Computed values

formula & space group & system & functional & result & observed \\
\hline
trigonal Zn$_6$SeTe$_5$ & P3m1, trigonal & -1% strain applied along the [1$\bar{1}$00] axis & PET-OMAD-S+D3(BJ) (machine-learned potential) & V/N 26.0 A^3/atom & - \\
rhombohedral sodium aluminum titanium oxide NaAlTi$_2$O$_6$ & R$\bar{3}$, rhombohedral & - & DFT-r2SCAN & V/N 10.6 A^3/atom & - \\
CuScMo2O8 & C2/m & - & DFT-r2SCAN & crystal density 2.51 g/cm³; energy above the lowest-energy combination of other phases 48 meV per atom; cohesive energy (E$_{coh}$) 5.73 eV per atom & - \\
MoRe2Te4 & P-1 & - & DFT-PBE & crystal density 8.92 g/cm³; cohesive energy (E$_{coh}$) 4.70 eV per atom & - \\
orthorhombic Ca(OH)$_2$·H$_2$O & Pmc2$_1$, orthorhombic & - & r2SCAN+rVV10 & heat of formation -1.68 eV per atom & - \\
hcp Cd & P63/mmc & +0.8% uniaxial strain along [0001] & DFT-PBEsol & electron-phonon resistivity at 300 K 11.4 uOhm cm & unstrained Cd (hcp, P63/mmc): resistivity = 6.83 μΩ cm (293 K) \\
orthorhombic tantalum niobium phosphide TaNbP$_2$ & Imm2, orthorhombic & neutral Nb on the Ta site, in-plane biaxial strain of -2%, (001)-oriented ({001} in the tetragonal setting), supercell size 36 atoms & DFT-PBE & mean outward displacement of first-shell atoms from the defect site -0.001 Å; largest displacement of a host atom 0.005 Å & - \\
CsTiI3 & I4/mcm & - & r2SCAN+rVV10 & V/N 38.8 A^3/atom & - \\